G0W0 from r²SCAN (with r²SCAN's spin-orbit coupling added) gives cubic HfW2O8 a theoretical G0W0+SOC direct–fundamental gap difference of 0.09 eV.